| Compound | Theory | Constant-volume heat capacity (Cv, 50 K) [J/(mol K)] | Constant-volume heat capacity (Cv, 100 K) [J/(mol K)] | Constant-volume heat capacity (Cv, 200 K) [J/(mol K)] | Constant-volume heat capacity (Cv, 298 K) [J/(mol K)] | Constant-volume heat capacity (Cv, 600 K) [J/(mol K)] | Constant-volume heat capacity (Cv, 1000 K) [J/(mol K)] |
|---|---|---|---|---|---|---|---|
| haydeeite (Cu$_3$Mg(OH)$_6$Cl$_2$) | r²SCAN+rVV10 | 50 | 117 | 216 | 277 | 356 | 391 |